At the DFT (PBEsol) level, a free-standing 2D crystal of ordered W0.5Mo0.5S1.5Te0.5 (+1.6% equibiaxial in-plane strain) shows a mean electron mass of 0.43 electron masses.
According to r2SCAN+U, MoO8RbV2 (P-1) has a mean electron mass of 2.10 electron masses.
At the vdW-DF3-opt2 level, Ca2MgS3 (P-3m1) shows a mean electron mass of 0.44 electron masses.
According to DFT (r2SCAN), H6IrPbRb (P3m1) has a mean electron mass of 0.81 electron masses.